First-principles data

cubic CdCu2Zr (Fm-3m, #225) / HSE06 hybrid DFT / formation energy -0.18 eV/atom
monoclinic H8KLaN4 (C2/c, #15) / r2SCAN meta-GGA / formation energy -0.58 eV/atom
triclinic Br13Cs4La6Os (P-1, #2) / r2SCAN+rVV10 / formation energy -1.93 eV/atom
orthorhombic Mg2PtZn (Pmmn, #59) / r2SCAN meta-GGA / formation energy -0.56 eV/atom
Ca8H2As4O (I4/mmm) / r2SCAN meta-GGA / formation energy -1.50 eV/atom
rhombohedral Br6CsTc (R-3m, #166) / PET-MAD-S 1.6 (machine-learned potential) / formation energy -0.91 eV/atom
TaRuPtPd (Pmmm) / DFT (PBEsol) / formation energy -0.50 eV/atom
rhombohedral B2CrInO6 (R-3, #148) / r2SCAN+U / formation energy -2.46 eV/atom
tetragonal AgAl2Ni (P4/mmm, #123) / r2SCAN meta-GGA / formation energy -0.35 eV/atom
CaAgBi (P-62m) / r2SCAN+rVV10 / formation energy -0.65 eV/atom
tetragonal AlMg5Pd (P4/mmm, #123) / r2SCAN meta-GGA / formation energy -0.22 eV/atom
ZnGePAs (Cc) / WC / formation energy -0.17 eV/atom
wolframite InO4Ta (P2/c, #13) / r2SCAN0 / formation energy -2.67 eV/atom
GeBiTe3 (P-31m) / r2SCAN+D3(BJ) / formation energy -0.19 eV/atom
monoclinic ordered Bi2Te2.5Se0.5 (C2/m, #12) / r2SCAN+rVV10 / formation energy -0.21 eV/atom
tetragonal B2CIr2La (I4/mmm, #139) / HSE06 hybrid DFT / formation energy -0.64 eV/atom
orthorhombic Al6FeHfOs2Ti2 (Imm2, #44) / MACE-MPA-0 (machine-learned potential) / formation energy -0.40 eV/atom
orthorhombic Ca2MgRh2 (Immm, #71) / r2SCAN+SOC / formation energy -0.42 eV/atom
monoclinic Ir5Ta (C2/m, #12) / optB86b-vdW (remark: doubtful: it includes the strain energy of another functional's geometry) / formation energy -0.36 eV/atom
tetragonal GaLaLi2O4 (I-42m, #121) / DFT (PBEsol) / formation energy -2.47 eV/atom
monoclinic GePbSTe (Cm, #8) / BLYP (remark: doubtful: it includes the strain energy of another functional's geometry) / formation energy -0.23 eV/atom
trigonal Cl6ErHgRb (P312, #149) / r2SCAN+rVV10 / formation energy -1.99 eV/atom
Ga7Ge2 (C2/m) / r2SCAN meta-GGA / formation energy 0.06 eV/atom
orthorhombic Ag2AlCa2 (Immm, #71) / DFT-LDA / formation energy -0.39 eV/atom
cubic FeMgRh2 (Fm-3m, #225) / r2SCAN meta-GGA / formation energy -0.40 eV/atom
tetragonal Sb2U (P4/nmm, #129) / r2SCAN+rVV10 / formation energy -0.52 eV/atom [observed: formation enthalpy -41.5 kcal/mol (298.15 K)]
Rb2AsOF5 (I4mm) / SevenNet-l3i5 (machine-learned potential) / formation energy -2.38 eV/atom
hexagonal PdPtTi (P63/mmc, #194) / RPA@r2SCAN / formation energy -0.79 eV/atom
trigonal CHfSbTi (P-3m1, #164) / r2SCAN meta-GGA / formation energy -0.79 eV/atom
Ba2YOsO6 (Fm-3m) / r2SCAN meta-GGA / formation energy -2.78 eV/atom
Co2N (P-31m) / DFT (PBEsol) / formation energy -0.08 eV/atom
La3Rh2ZnGa2 (Cm) / PET-OMat-S (machine-learned potential) / formation energy -0.62 eV/atom